Calculated properties

formula & symmetry & method & remark & result \\
\hline
orthorhombic sodium azanide & - & r²SCAN & - & total magnetic moment 0.00 μB per formula unit \\
Mn2 Pd1 Pt1 & I4/mmm, No. 139 & r²SCAN & - & net magnetic moment per formula unit 0.00 μB \\
As1 Ga4 P3 & Amm2, No. 38 & r2SCAN+rVV10 & - & net moment per formula unit 0.00 μB \\
CdGa2S4 & I-4 & HSE06+D3 & - & magnetic moment 0.00 μB per formula unit \\
Hf15SiO32 & P1 & r²SCAN & - & magnetic moment 0.00 μB/formula unit \\
Cu1 P2 Pd1 V1 & Pmn2$_{1}$, No. 31 & r2SCAN+rVV10 & the magnetic order is undecided & magnetic moment 0.00 μB per formula unit \\
EuH2B2O3 & P21 & r²SCAN & the magnetic order is undecided & net magnetic moment 7.00 μB/formula unit \\
NiAs-type zirconium monotelluride & - & r²SCAN & - & net moment 0.00 μB/formula unit \\
As2 Mg2 Mn1 O9 & I4cm, No. 108 & r²SCAN & another spin order may be lower & magnetic moment 3.00 μB per formula unit \\
C8 Mg15 Sr1 & F$\bar{4}$3m, No. 216 & r2SCANh & - & net magnetic moment per formula unit 0.00 μB \\
Na3SbSeS3 & R3m & GGA-PBEsol & - & magnetic moment 0.00 μB per formula unit \\
Mg2 Mo1 O6 Sc1 & C2/m, No. 12 & r²SCAN & another spin order may be lower & magnetic moment per formula unit 1.0 μB \\
Mo1 V4 Zr1 & F$\bar{4}$3m, No. 216 & r²SCAN & - & total magnetic moment 0.28 μB/formula unit \\
Ni3 Pt5 & P$\bar{3}$m1, No. 164 & r²SCAN & the magnetic order is undecided & total magnetic moment per formula unit 4.01 μB \\
Ag1 Co3 Ni4 & P2/m, No. 10 & GGA-PBE & another spin order may be lower & net magnetic moment per formula unit 7.90 μB \\
VCu8 & I4/mmm & HSE & not the ground state & net magnetic moment 3.06 μB/formula unit \\
orthorhombic strontium digermanide & - & r²SCAN & - & net magnetic moment 0.00 μB per formula unit \\
Cs10 Si4 Te3 & P1, No. 1 & r²SCAN & - & total spin moment per formula unit 0.00 μB \\
Nb1 Se1 Te1 & Pmma, No. 51 & r2SCAN+D4 & the magnetic order is undecided & magnetic moment 0.2 μB per formula unit \\
Ni4 P4 Ti3 & Pm, No. 6 & r²SCAN & - & total magnetic moment 0.00 μB/formula unit \\
Cr3 Pd5 Pt2 & P4/mmm, No. 123 & optPBE-vdW & another spin order may be lower & magnetic moment per formula unit 2.13 μB \\
Al8 B16 Bi7 Mo1 O48 & C2, No. 5 & r²SCAN & the magnetic order is undecided & total magnetic moment 3.00 μB/formula unit \\
LiOH (anhydrous lithium hydroxide) & I4$_{1}$/acd, No. 142 & r²SCAN & - & total magnetic moment per formula unit 0.00 μB \\
Li3Zn3GaAs4 & P-43m & r²SCAN & - & magnetic moment 0.00 μB per formula unit \\
Bi2 Sm1 & Cmcm, No. 63 & r²SCAN & 4f moments left out & magnetic moment 0.00 μB/formula unit \\
Cs2IrF6 & P-3m1 & HSE & other calculations of this phase find no net moment & net moment 1.00 μB per formula unit \\
As2 Cd1 Ge1 Na1 & P$\bar{1}$, No. 2 & r²SCAN & - & total magnetic moment per formula unit 0.00 μB \\
Ag5 Fe1 O4 & Aea2, No. 41 & PBE+U & - & total magnetic moment per formula unit 0.00 μB \\
Ni1 Pd5 & P4/mmm, No. 123 & OFR2 & - & magnetic moment 2.49 μB/formula unit \\
Cd2 Cs1 La1 S4 & R$\bar{3}$m, No. 166 & r2SCAN+rVV10 & - & magnetic moment per formula unit 0.00 μB \\
Ag1 In1 Mg1 Se3 & Cm, No. 8 & r2SCAN+rVV10 & - & net moment 0.00 μB per formula unit \\
Ag1 Au1 Rb2 & Fm$\bar{3}$m, No. 225 & r²SCAN & - & net moment 0.00 μB/formula unit \\